DFT results

ferruccite (NaBF4) (space group Cmcm), free holes by r2SCAN+SOC (remark: The holes are so heavy that they may hop rather than move in bands, which the calculation assumes) → Seebeck coefficient S at T = 900 K and doping concentration 1e+18 cm⁻³ 923 μV K⁻¹, Seebeck coefficient S at T = 900 K and doping concentration 1e+19 cm⁻³ 725 μV K⁻¹, Seebeck coefficient S at T = 900 K and doping concentration 1e+20 cm⁻³ 526 μV K⁻¹, Seebeck coefficient S at T = 900 K and doping concentration 1e+21 cm⁻³ 328 μV K⁻¹
tetragonal Ga2BiP (space group I-42d) by r²SCAN → volume 25.3 Å³/atom
tetragonal BaAl3Si (space group I4mm) by r²SCAN → shear modulus 38 GPa, Young's modulus 95 GPa
tetragonal Fe5Zn2Ga (space group I4/mmm) by r²SCAN → N_3d(EF) of Fe in states/(eV·Fe atom) 0.50, N_3d(EF) of Zn in states/(eV·Zn atom) 0.010, N_4s(EF) of Ga in states/(eV·Ga atom) 0.038, N_4p(EF) of Ga in states/(eV·Ga atom) 0.24